BaCo₂S₃ (Cmcm) by DFT (r2SCAN) => EFG tensor eigenvalue Vzz for Ba 4.79 ×10²¹ V/m², η of the EFG at Ba 0.38, Ba quadrupolar coupling constant CQ (absolute value) 27.3 MHz, highest pure quadrupole resonance frequency of barium 14.0 MHz, EFG tensor eigenvalue Vzz for Co -3.29 ×10²¹ V/m², η of the EFG at Co 0.41
Ni₂Cu₃Ga (Cmcm) by DFT (r2SCAN) => EFG tensor eigenvalue Vzz for Ga 3.02 ×10²¹ V/m², η of the EFG at Ga 0.65, Ga quadrupolar coupling constant CQ (absolute value) 12.5 MHz, highest pure quadrupole resonance frequency of gallium 6.67 MHz
RbAgCu2Cl4 (I222) by r2SCAN+rVV10 => EFG tensor eigenvalue Vzz for Cu -7.96 ×10²¹ V/m², η of the EFG at Cu 0.22, Cu quadrupolar coupling constant CQ (absolute value) 42.3 MHz, highest pure quadrupole resonance frequency of copper 21.3 MHz, EFG tensor eigenvalue Vzz for Cl 7.85 ×10²¹ V/m², η of the EFG at Cl 0.95
Rb₈OBr₃Cl₃ (R-3m) by r2SCAN+rVV10 => EFG tensor eigenvalue Vzz for O 0.014 ×10²¹ V/m², η of the EFG at O 0.00, O quadrupolar coupling constant CQ (absolute value) 0.0084 MHz, highest pure quadrupole resonance frequency of oxygen 0.0025 MHz, EFG tensor eigenvalue Vzz for Br -1.35 ×10²¹ V/m², η of the EFG at Br 0.83
Tl₃Pb₂NpSe₆ (C2/m) by r2SCAN+rVV10 => EFG tensor eigenvalue Vzz for Pb 1.61 ×10²¹ V/m², η of the EFG at Pb 0.33
FePd₆Zn₂ (P4₂/mnm) by DFT (r2SCAN) => EFG tensor eigenvalue Vzz for Fe 1.70 ×10²¹ V/m², η of the EFG at Fe 0.65, EFG tensor eigenvalue Vzz for Zn -1.00 ×10²¹ V/m², η of the EFG at Zn 0.26, Zn quadrupolar coupling constant CQ (absolute value) 2.94 MHz, highest pure quadrupole resonance frequency of zinc 0.869 MHz
Ti₃GaC (P4/mbm) by DFT (r2SCAN) => EFG tensor eigenvalue Vzz for Ga 3.96 ×10²¹ V/m², η of the EFG at Ga 0.65, Ga quadrupolar coupling constant CQ (absolute value) 16.4 MHz, highest pure quadrupole resonance frequency of gallium 8.76 MHz, EFG tensor eigenvalue Vzz for C 0.20 ×10²¹ V/m², η of the EFG at C 0.00
LiEu₂Pd₄Si₃ (P-4m2) by DFT (r2SCAN) => EFG tensor eigenvalue Vzz for Li 0.13 ×10²¹ V/m², η of the EFG at Li 0.01, Li quadrupolar coupling constant CQ (absolute value) 0.129 MHz, highest pure quadrupole resonance frequency of lithium 0.065 MHz, EFG tensor eigenvalue Vzz for Eu -4.79 ×10²¹ V/m², η of the EFG at Eu 0.01
PdCu9Au2 (P4/mmm) by DFT (r2SCAN) => EFG tensor eigenvalue Vzz for Pd 0.11 ×10²¹ V/m², η of the EFG at Pd 0.00, Pd quadrupolar coupling constant CQ (absolute value) 1.72 MHz, highest pure quadrupole resonance frequency of palladium 0.516 MHz
Mn₅Si (C2/m) by DFT (r2SCAN) => EFG tensor eigenvalue Vzz for Si 0.87 ×10²¹ V/m², η of the EFG at Si 0.66
ordered Hf₀.₅Ti₀.₅NbC₂ (P2/m) by DFT (r2SCAN) => EFG tensor eigenvalue Vzz for Hf 2.46 ×10²¹ V/m², η of the EFG at Hf 0.68, Hf quadrupolar coupling constant CQ (absolute value) 201 MHz, highest pure quadrupole resonance frequency of hafnium 41.0 MHz, EFG tensor eigenvalue Vzz for Ti 0.81 ×10²¹ V/m², η of the EFG at Ti 0.91
TaCrMn (Imma) by DFT (r2SCAN) => EFG tensor eigenvalue Vzz for Ta -3.27 ×10²¹ V/m², η of the EFG at Ta 0.10, Ta quadrupolar coupling constant CQ (absolute value) 251 MHz, highest pure quadrupole resonance frequency of tantalum 53.7 MHz, EFG tensor eigenvalue Vzz for Cr -1.28 ×10²¹ V/m², η of the EFG at Cr 0.64
BaCa6O(AsO4)4 (R-3m) by DFT (r2SCAN) => EFG tensor eigenvalue Vzz for Ba 18.1 ×10²¹ V/m², η of the EFG at Ba 0.00, Ba quadrupolar coupling constant CQ (absolute value) 103 MHz, highest pure quadrupole resonance frequency of barium 51.7 MHz, EFG tensor eigenvalue Vzz for Ca 2.91 ×10²¹ V/m², η of the EFG at Ca 0.24
TiPd₉Zn₂ (P4/mmm) by DFT (r2SCAN) => EFG tensor eigenvalue Vzz for Ti -0.50 ×10²¹ V/m², η of the EFG at Ti 0.00, Ti quadrupolar coupling constant CQ (absolute value) 2.98 MHz, highest pure quadrupole resonance frequency of titanium 0.639 MHz, EFG tensor eigenvalue Vzz for Zn 0.36 ×10²¹ V/m², η of the EFG at Zn 0.00
LaPd₃Au₉ (C2/m) by DFT (r2SCAN) => EFG tensor eigenvalue Vzz for La 3.45 ×10²¹ V/m², η of the EFG at La 0.47, La quadrupolar coupling constant CQ (absolute value) 17.2 MHz, highest pure quadrupole resonance frequency of lanthanum 3.59 MHz
LaCeAg₂O₂Se₂ (P4mm) by DFT (r2SCAN) => EFG tensor eigenvalue Vzz for Ag -1.81 ×10²¹ V/m², η of the EFG at Ag 0.45, EFG tensor eigenvalue Vzz for La 10.2 ×10²¹ V/m², η of the EFG at La 0.09, La quadrupolar coupling constant CQ (absolute value) 50.6 MHz, highest pure quadrupole resonance frequency of lanthanum 10.8 MHz
SrCu₆Sn₆ (Immm) by DFT (r2SCAN) => EFG tensor eigenvalue Vzz for Sr -1.03 ×10²¹ V/m², η of the EFG at Sr 0.74, Sr quadrupolar coupling constant CQ (absolute value) 7.61 MHz, highest pure quadrupole resonance frequency of strontium 1.21 MHz
La₂Pd₂Pt₅Sb (P4/mbm) by DFT (r2SCAN) => EFG tensor eigenvalue Vzz for Pd -14.1 ×10²¹ V/m², η of the EFG at Pd 0.47
La₂AlSi₂ (Pbam) by DFT (r2SCAN) => EFG tensor eigenvalue Vzz for Al -1.65 ×10²¹ V/m², η of the EFG at Al 0.69, Al quadrupolar coupling constant CQ (absolute value) 5.84 MHz, highest pure quadrupole resonance frequency of aluminum 1.63 MHz
Pd₈Al₂Sn (C2/m) by DFT (r2SCAN) => EFG tensor eigenvalue Vzz for Al 1.21 ×10²¹ V/m², η of the EFG at Al 0.79, Al quadrupolar coupling constant CQ (absolute value) 4.30 MHz, highest pure quadrupole resonance frequency of aluminum 1.18 MHz, EFG tensor eigenvalue Vzz for Sn -10.8 ×10²¹ V/m², η of the EFG at Sn 0.14
YbHgSn (P63mc) by DFT (r2SCAN) => EFG tensor eigenvalue Vzz for Sn 3.21 ×10²¹ V/m², η of the EFG at Sn 0.00
Na8PbSi6O18 (R-3m) by DFT (r2SCAN) => EFG tensor eigenvalue Vzz for Pb -6.87 ×10²¹ V/m², η of the EFG at Pb 0.00, EFG tensor eigenvalue Vzz for Si -4.42 ×10²¹ V/m², η of the EFG at Si 0.54
HfNi₁₂Zn₃ (P4/mmm) by DFT (r2SCAN) => EFG tensor eigenvalue Vzz for Hf 0.26 ×10²¹ V/m², η of the EFG at Hf 0.00, Hf quadrupolar coupling constant CQ (absolute value) 20.9 MHz, highest pure quadrupole resonance frequency of hafnium 4.48 MHz
YScPd₂ (P4/mmm) by DFT (r2SCAN) => EFG tensor eigenvalue Vzz for Pd -3.56 ×10²¹ V/m², η of the EFG at Pd 0.95, Pd quadrupolar coupling constant CQ (absolute value) 56.9 MHz, highest pure quadrupole resonance frequency of palladium 15.2 MHz